- CdAl3As3Se (R3m): an optimally tuned hybrid with spin-orbit coupling calculated Eg 1.83 eV